ordered Cs$_{0.5}$K$_{0.5}$Br (P4/mmm, no. 123) / SevenNet-l3i5 (machine-learned potential) / unit cell volume 153.6 Å³ / number of atoms in the cell 4
intermetallic Sc$_2$RuCo (Fm$\bar{3}$m, no. 225) / DFT-PBEsol / unit cell volume 243.4 Å³ / number of atoms in the cell 16 / volume per atom 15.21 Å³
CdMgZn$_2$Se$_4$ (cadmium magnesium zinc selenide) (P$\bar{4}$2m, no. 111) / DFT-PBE / unit cell volume 207.1 Å³ / number of atoms in the cell 8
CaY2As2 (P4/mbm) / DFT-PBE / unit cell volume (Z = 2) 246.0 Å³ / volume per atom 24.60 Å³
HfSi$_5$C$_6$ (P3m1, no. 156) / GFN1-xTB (tight binding) / unit cell volume (Z = 1) 145.1 Å³
intermetallic CeAmIn$_6$ (P4/mmm, no. 123) / DFT-r2SCAN / unit cell volume (Z = 1) 205.7 Å³
lithium tetraselenophosphate (I$\bar{4}$2m, no. 121) / vdW-DF3-opt1 / unit cell volume 360.0 Å³ / number of atoms in the cell 16
H-phase Ti$_2$AlC / DFT-PBE / unit cell volume (Z = 2) 111.9 Å³
Pb$_3$HfTi$_2$O$_9$ (lead hafnium titanium oxide) (P4mm, no. 99) / DFT-PBE / unit cell volume 214.5 Å³ / number of atoms in the cell 15
cubic antiperovskite K$_3$OI / PET-OMAD-S (machine-learned potential) / unit cell volume (Z = 1) 145.7 Å³
Na$_3$Ag$_3$O$_2$I$_2$ (P$\bar{4}$m2, no. 115) / DFT-PBEsol / unit cell volume 193.2 Å³ / number of formula units Z 1
Mg2Y3Tl (P-3m1) / DFT (LDA) / unit cell volume 150.5 Å³ / number of formula units Z 1
Pb2MnNpO6 (P21/c) / r2SCAN+U / unit cell volume (20 atoms) 284.8 Å³
RhIr2 (Immm) / DFT-r2SCAN / unit cell volume 84.12 Å³ / number of atoms in the cell 6 / volume per atom 14.02 Å³
Cs$_2$Hg$_3$S$_4$ (cesium mercury sulfide) (Ibam, no. 72) / DFT-r2SCAN / unit cell volume (Z = 4) 1085 Å³
Y2BiC2 (I4/mmm) / rMS-RPBEl / unit cell volume 208.7 Å³ / number of formula units Z 2 / volume per atom 20.87 Å³
intermetallic BaRhRuSn$_2$ (P4/nmm, no. 129) / SCAN / unit cell volume 230.7 Å³ / number of formula units Z 2
fergusonite LuNbO4 (C2/c) / DFT-r2SCAN / unit cell volume 285.8 Å³ / number of formula units Z 4 / volume per atom 11.91 Å³
zirconium germanate (I$\bar{4}$m2, no. 119) / PET-OMat-S (machine-learned potential) / unit cell volume 153.9 Å³ / number of formula units Z 2
Sc$_3$As$_2$ (scandium arsenide) (R$\bar{3}$m, no. 166) / DFT-r2SCAN / unit cell volume (hexagonal axes, 15 atoms) 342.3 Å³
BeMg3TeS3 (Cm) / DFT-PBEsol / unit cell volume 359.8 Å³ / number of formula units Z 2 / volume per atom 22.49 Å³
intermetallic SrTiIr (P4/nmm, no. 129) / DFT-r2SCAN / unit cell volume 155.0 Å³ / number of formula units Z 2 / volume per atom 25.84 Å³
SrMnO$_2$ (strontium manganese oxide) (P3$_1$21, no. 152) / r2SCAN+U / unit cell volume 191.6 Å³ / number of formula units Z 3 / volume per atom 15.97 Å³
intermetallic Ti$_3$VMo$_4$Pd$_4$ (I4mm, no. 107) / r2SCAN+SOC / unit cell volume 366.0 Å³ / number of atoms in the cell 24
perovskite cadmium hafnate / DFT-PBEsol (remark: doubtful) / unit cell volume (20 atoms) 247.1 Å³
gallium(II) sulfide (R$\bar{3}$m, no. 166) / r2SCAN+rVV10 / unit cell volume (hexagonal axes) 259.3 Å³ / number of formula units Z 6 / volume per atom 21.61 Å³
LaIn$_3$S$_6$ (lanthanum indium sulfide) (P2$_1$/m, no. 11) / r2SCAN+rVV10 / unit cell volume 446.0 Å³ / number of atoms in the cell 20 / volume per atom 22.30 Å³
CdO (Fm-3m) / DFT-PBE / unit cell volume 109.3 Å³ / number of atoms in the cell 8
rubidium tantalate (Pm$\bar{3}$m, no. 221) / PET-OMat-S (machine-learned potential) / unit cell volume 67.27 Å³ / number of atoms in the cell 5
V$_5$Al$_3$N (vanadium aluminum nitride) (P6$_3$/mcm, no. 193) / DFT-r2SCAN / unit cell volume (18 atoms) 233.3 Å³
intermetallic MgSc$_5$CuNi$_5$ (Cm, no. 8) / DFT-PBEsol / unit cell volume 364.9 Å³ / number of atoms in the cell 24
cerium hexaboride (Pm$\bar{3}$m, no. 221) / revTPSS / unit cell volume 68.81 Å³ / number of atoms in the cell 7